Simulation summary

[DFT (r2SCAN)] chalcopyrite Ga0.5Al0.5As (No. 122): gallium 4s occupation number per atom = 1.1, occupied Ga 4s band center relative to the valence band maximum = -6.79 eV, gallium 4p occupation number per atom = 1.8, aluminum 3p occupation number per atom = 1.7, arsenic 4s occupation number per atom = 1.4, occupied As 4s band center relative to the valence band maximum = -10.86 eV